Computed values

trigonal Bi4Te (P-3m1) by Boltzmann equation in r2SCAN+rVV10 (remark: without scattering by electrons; metallic, and in good metals electrons carry most of the heat; the lattice part leaves out scattering by electrons, so may be too high) → ratio of maximum to minimum directional lattice thermal conductivity at 300 K from the Boltzmann transport equation with the r2SCAN functional 2.89, κ_lat along the lowest-conductivity axis (T = 300 K, r2SCAN+rVV10) 0.725 W/(m·K), lattice thermal conductivity (κxx + κyy + κzz)/3 at 300 K (r2SCAN, BTE) 1.64 W/(m·K)